First-principles data

CaMg2Sb2 [I4/mmm, no. 139] | SG4 | elastic constant C11 78.59 GPa | elastic constant C12 19.88 GPa | elastic constant C13 21.72 GPa | elastic constant C33 78.68 GPa | elastic constant C44 -9.00 GPa | highest zone-centre vibration of the computed cell 277.7 cm⁻¹
AgHBr2 [I4/mcm] | WC | elastic constant C11 -1139 GPa | elastic constant C12 1251 GPa | elastic constant C13 29.96 GPa | elastic constant C33 49.65 GPa | elastic constant C44 0.46 GPa
LiBeP [P63/mmc, no. 194] | DFT (PBEsol) (remark: doubtful: the cell is unstable against strain in DFT) | elastic constant C11 101.5 GPa | elastic constant C12 124.8 GPa | elastic constant C13 37.44 GPa | elastic constant C33 136.5 GPa | elastic constant C44 2.27 GPa
ZrRuFeGe [F-43m, no. 216] | SevenNet-0 (machine-learned potential) | elastic constant C11 184.5 GPa | elastic constant C12 154.7 GPa | elastic constant C44 -61.98 GPa
Pb3ZnSe2Te2 [R-3m] | SevenNet-0 (machine-learned potential) | elastic constant C11 26.66 GPa | elastic constant C12 69.59 GPa | elastic constant C13 37.11 GPa | elastic constant C33 71.08 GPa | elastic constant C44 20.11 GPa